DFT results

Li4CaN2 (space group I4_1/amd) (constrained to the Li4SrN2 lattice) was studied in vdW-DF2, where its calculated direct band gap equals 1.369 eV.

CaMgHg2Zn3S7 (space group Cm) (external pressure of 2 GPa) was studied in DFT (r2SCAN), where its calculated direct band gap equals 1.811 eV.

Within LAK, HfSnGe2O8 (space group C2/m) is found to have a calculated direct band gap of 2.936 eV.

C12H4Br4O2 (space group P2_1/c) (external pressure of 2 GPa) was studied in r2SCAN0, where its calculated direct band gap equals 2.289 eV.

InGa2BN4 (space group Pm) was studied in rMS-RPBEl, where its calculated direct band gap equals 1.115 eV.

Within optB88-vdW, Ge2H4O2SSe (space group Pc) (external pressure of 1 GPa) is found to have a calculated direct band gap of 2.667 eV.

GeSe2 (space group I-42d) (external pressure of 4 GPa) was studied in r2SCANh, where its calculated direct band gap equals 2.623 eV. As measured, GeSe2 (P21/c) at ambient pressure has a band gap of 2.5 eV (crystalline).

MgZnTe2 (space group P3m1) was studied in hybrid DFT (HSE06), where its calculated direct band gap equals 2.414 eV.

Within RS-DDH, CsGaH2 (space group Cmcm) is found to have a calculated direct band gap of 1.806 eV.

Rb2MgCdF6 (space group Fm-3m) (+0.75% biaxial strain in the (001) plane) was studied in DFT (PBEsol), where its calculated direct band gap equals 5.026 eV.

Within DD-RSH-CAM, Na3Ca3P2Sb (space group P-62m) (constrained to the Na3Sr3P2Sb lattice) is found to have a calculated direct band gap of 1.148 eV.

Within GW (G0W0 from LDA), GaSH (space group P1) is found to have a calculated direct band gap of 3.623 eV.